Computed values

## LaSbO4 (P21/c), missing O atom (VO), site 4e at 0.09 0.12 0.33
hybrid DFT (HSE06) results
remark: further charges may be stable
(2+/0) level relative to the valence band maximum: 2.55 eV
(2+/0) level's depth below the conduction band minimum: 2.41 eV

## Rb2KNaCu2Sb2 (Pm)
PET-OMat-S (machine-learned potential) results
bulk modulus: 14 GPa